{"formula": "Hf4SO7", "sg": "P1, No. 1", "xc": "DFT (LDA)", "unit cell volume (Z = 1) [Å³]": 137.9}